| Compound | Space group | System | Functional | Remark | Result |
|---|---|---|---|---|---|
| Ga5Ni6Mg | Cmmm | - | r²SCAN | - | states at the Fermi level 0.43 per eV per atom |
| BaS2 | C2/c | Br_S center | r2SCAN+rVV10 with HSE06 band edges | - | unpaired electrons (charge +1) 0.00; unpaired electrons (charge 0) 1; unpaired electrons (charge -1) 0.00 |
| Sr4As2O | I4/mmm | O_i center | HSE | further charges may be stable | transition level above valence band (0/-2) 0.85 eV; transition level below conduction band (0/-2) 0.98 eV |
| Sb on top of ZnO(000-1) | - | - | r²SCAN | - | interface energy 1.11 J/m² |
| WCoSi | Pnma | (112) surface | the study of adsorption in HSE06+D4 (starting from r2SCAN's structures) | - | adsorption energy of O by HSE06+D4 -1.71 eV |
| ordered LaRh2As1.5P0.5 | P-4m2 | - | r²SCAN | - | formation energy -1.1 eV per atom |
| C2/m MgMoO4(110) on I4/mmm BaO2(110) | - | - | r2SCAN+rVV10 | - | work of separation 0.58 J/m²; shortest distance across 2.08 Å; interface dipole 1.39 eV |
| Co6Ge5 | C2/m | - | r²SCAN | - | mean Bader basin volume (Co) 11.0 Å³; mean Bader basin volume (Ge) 13.9 Å³ |